monoclinic IrSiSe (space group P2$_{1}$/c); r²SCAN; average Bader volume per Ir atom 21.3 Å3; average Bader volume per Si atom 9.9 Å3; average Bader volume per Se atom 20.8 Å3
BaRh4B4 (space group P42/n); r²SCAN; average Bader volume per Ba atom 21.5 Å3; average Bader volume per Rh atom 15.9 Å3; average Bader volume per B atom 8.4 Å3
orthorhombic lanthanum aluminium oxide (space group Imma); r²SCAN; average Bader volume per La atom 16.6 Å3; average Bader volume per Al atom 3.1 Å3; average Bader volume per O atom 11.6 Å3
triclinic C$_{10}$H$_{10}$Cl$_{2}$N$_{2}$Si (space group P$\bar{1}$); r2SCAN+rVV10; average Bader volume per N atom 11.7 Å3; average Bader volume per H atom 6.9 Å3; average Bader volume per Si atom 4.0 Å3; average Bader volume per C atom 10.2 Å3; average Bader volume per Cl atom 33.4 Å3